DFT results

VSe2 in R3m
functional: r2SCAN with spin–orbit coupling
local orbital moment on V for spin quantisation along the c axis: -0.009 μB
vanadium orbital moment m_orb for S ∥ a: 0.004 μB

LaV(PO4)2 in C2/m
functional: r2SCAN with spin–orbit coupling
orbital magnetic moment of vanadium with spins along the b axis: -0.038 μB

iron cobalt germanide FeCoGe4 in Cmmm
functional: r2SCAN with spin–orbit coupling
orbital magnetic moment of cobalt with spins along the b axis: 0.019 μB

intermetallic ScFe2Ga in Pmma
functional: r2SCAN with spin–orbit coupling
local orbital moment on Sc for spin quantisation along the c axis: -0.001 μB
scandium orbital moment m_orb for S ∥ a: -0.003 μB

tungsten iron boride WFe2B4 in Immm
functional: r2SCAN with spin–orbit coupling
iron orbital moment m_orb for S ∥ a: 0.031 μB

intermetallic BaSc2Ni9 in R-3m
functional: r2SCAN with spin–orbit coupling
local orbital moment on Ba for spin quantisation along the c axis: -0.003 μB
local orbital moment on Sc for spin quantisation along the c axis: -0.002 μB
barium orbital moment m_orb for S ∥ a: 0.000 μB
scandium orbital moment m_orb for S ∥ a: -0.002 μB

CrSO4 in Cmcm
functional: r2SCAN with spin–orbit coupling
chromium orbital moment m_orb for S ∥ a: -0.031 μB
local orbital moment on Cr for spin quantisation along the c axis: -0.028 μB